DFT results

With r2SCAN, we obtain for Rb2Ba2W3O12 [C2] a density of 5.66 g/cm^3, an E_compound − E_competing phases of 51 meV/atom and an E_coh of 5.98 eV per atom.

With r2SCAN+rVV10, we obtain for CsZnCrSe3 [Cmcm] a density of 5.22 g/cm^3 and an E_coh of 3.40 eV per atom.

Calculations on U(OH)3Cl [R3m] with r2SCAN+rVV10 yield a net spin moment of 0.25 μ_B/atom.

Calculations on PbSnCTe [R3m] with revTPSS yield a ⟨v_F⟩ of 3.211 10⁵ m/s.

Calculations on CaGaGeH [P3m1] with PET-OMAD-S (machine-learned potential) yield a K_0 of 54 GPa.

With r2SCAN+U, we obtain for KFeWO5 [P321] a volume of 14.3 Å^3/atom.

Calculations on Dy2Sc2S5 [C2/m] with r2SCAN, for the best-conducting or the mean polarisation yield an E_pl of the lowest plasmon mode (best-conducting or average polarization) of 1.80 eV.

With r2SCAN, we obtain for Li2ThO3 [C2/c] a specific capacity for lithium removal in the first oxidation step of 91 mAh/g and a specific capacity for the first step of reduction by lithium of 365 mAh/g.

With r2SCAN+rVV10, we obtain for CdZnSi2As4 [I-4] a highest hole effective mass in any crystal direction of 0.47 m_0, an energy separation to the next band at the valence band maximum of 0.11 eV, a minimum energy separation to the next conduction band for states near the CBM of 0.09 eV, a minimum splitting between the top two valence bands near the VBM of 0.04 eV and an averaged effective mass of the heavier carrier type (electron or hole) of 0.42 m_0.

With HSE06, on the structure from r2SCAN, of the electrons alone, at long wavelengths, we obtain for La2Be2O5 [C2/c] a n_HSE06 of 1.995 and a HSE06 birefringence of 0.072.

With r2SCAN+D4, we obtain for Cu2SO4 [Fddd] a minimum splitting between the top two valence bands near the VBM of 0.00 eV, an effective hole mass m_h* along the direction of smallest mass of 2.37 m_0, a highest hole effective mass in any crystal direction of 5.21 m_0 and an energy separation to the next band at the valence band maximum of 0.31 eV.

Calculations on GaScO3 [R3c] (+1.6% uniaxial strain along [11-20]) with PBE (remark: doubtful) yield a reciprocal of the direction-averaged inverse hole effective mass of 2.034 m_0.

Calculations on LiBaAs [P-6m2] (at 1.5 GPa) with PBEsol yield a lowest zone-center optical phonon frequency (negative if imaginary) of 86.56 cm^-1, a κ_l,avg (300 K) of 4.355 W m⁻¹ K⁻¹, a lattice thermal conductivity perpendicular to the c axis at 300 K of 4.272 W m⁻¹ K⁻¹, a c-axis component of the lattice thermal conductivity tensor at 300 K of 4.522 W m⁻¹ K⁻¹ and an average κ_L at 300 K (isotopically pure) of 4.392 W m⁻¹ K⁻¹.

With r2SCAN+rVV10, we obtain for NaSnBr3 [R3c] (remark: without LO-TO splitting) a maximum zone-center phonon frequency (no LO-TO splitting) of 176 cm^-1.

Calculations on TaNbCN [P3m1] with PBEsol yield a lowest zone-center optical phonon frequency (negative if imaginary) of 98.67 cm^-1.

With r2SCAN+rVV10, we obtain for Ra2CaBr6 [I4/m] a net spin moment of 0.00 μ_B/atom.

With r2SCAN+rVV10, we obtain for Y2Ni2BeGe2 [I4/mmm] a density of 6.38 g/cm^3, an E_compound − E_competing phases of 305 meV/atom, an E_coh of 4.84 eV per atom and a DOS(E_F) of 0.36 per eV per atom.

With r2SCAN, we obtain for CoCuAl3 [P3m1] a volume of 13.9 Å^3/atom.

With PBE, we obtain for Heusler Co2MnSi [Fm-3m] a density of 7.49 g/cm^3, an E_coh of 5.06 eV per atom and a DOS(E_F) of 0.31 per eV per atom.

With HSE06, we obtain for V2Mo2O11 [P-1] a calculated E_gap of 2.66 eV.

With r2SCAN+rVV10, we obtain for CdZnCl4 [C2/m] a volume of 24.6 Å^3/atom.

Calculations on SrLaV2O6 [I-4] with r2SCAN+U+rVV10 yield a net spin moment of 0.00 μ_B/atom.

Calculations on ScAs [Fm-3m] (on the lattice of ScS) with PBEsol yield a Poisson's ratio ν_H in the Hill approximation of 0.298, a polycrystalline longitudinal sound velocity of 6.702 km s⁻¹, a S-wave velocity of the polycrystalline material of 3.592 km s⁻¹ and a θ_D from the mean sound velocity of 463.6 K.

Calculations on Al-doped 4H-SiC (N_Al = 10^18.4 cm⁻³, T_growth = 2200 °C, anion share = 1) with VASP (PBEsol with hybrid band edges) yield a log10 of the free hole concentration p in cm⁻³ of 16.15, a decimal logarithm of the compensation charge density in cm⁻³ of 15.15 and a μ − μ_sat of -1.52 eV.